Computed values

With r2SCAN, we obtain for CeMgGa (P-62m) a mean Bader charge (Ce) of 1.22 e, a mean Bader charge (Mg) of 1.29 e and a mean Bader charge (Ga) of -2.51 e. With r2SCAN, we obtain for Zr₁₃Co₂ intermetallic (#2) a mean Bader charge (Zr) of 0.34 e and a mean Bader charge (Co) of -2.18 e.